Formula, Space group, Method, Result
Heusler Co2MnGa, Fm-3m, TPSS, conventional cell volume (Z = 4) 181.0 Å³
La2SrO2F4, "I4/mmm, No. 139", r²SCAN+SOC, volume of the unit cell 267.4 Å³; number of atoms in the cell 18
C36 Ni2Mg, "P6_3/mmc, No. 194", r2SCAN, unit cell volume (24 atoms) 306.7 Å³
lithium zinc aluminum antimonide (Li2Zn2AlSb), "R3m, No. 160", PET-OMAD-S (machine-learned potential), "unit cell volume (hexagonal axes, Z = 3) 328.2 Å³"
Rb2AgRuF6, Fm-3m, r2SCAN, unit cell volume (40 atoms) 665.1 Å³
osmium tetraphosphide, "C222_1, No. 20", r2SCAN, volume of the unit cell 312.6 Å³; number of atoms in the cell 20; volume per atom 15.63 Å³
TaSeS, R3m, r2SCAN, conventional cell volume (hexagonal axes) 389.7 Å³; number of formula units Z 6
Cs2HOCl, "P2_1/m, No. 11", r²SCAN+rVV10, cell volume V (10 atoms) 273.0 Å³
copper hafnium titanium antimonide (CuHfTiSb3), "Pmm2, No. 25", LDA, cell volume 118.6 Å³; number of atoms in the cell 6
CdNbNi2, P4/mmm, BEEF-vdW, cell volume 60.44 Å³; number of atoms in the cell 4; volume per atom 15.11 Å³
Ir2In3, P-3m1, MACE-MPA-0 (machine-learned potential), unit cell volume 100.2 Å³; number of formula units Z 1; volume per atom 20.03 Å³
PtAg2CuAl4, P3m1, vdW-DF3-opt2, cell volume V (Z = 1) 127.7 Å³